WCs2Cl4I2 (I4/mmm) was studied in r²SCAN+SOC, where its conventional cell volume equals 633.2 Å³ and its number of atoms in the cell equals 18. TiSb2 (I4/mcm) was studied in PBEsol, where its conventional cell volume (Z = 4) equals 251.6 Å³. ZnMg2Cl6 (C2/m) was studied in PET-OMat-S+D3(BJ) (machine-learned potential), where its conventional cell volume equals 392.3 Å³, its number of formula units Z equals 2 and its volume per atom equals 21.80 Å³. Within r2SCAN, In3PSb2 (Pmm2) is found to have a conventional cell volume (12 atoms) of 381.9 Å³.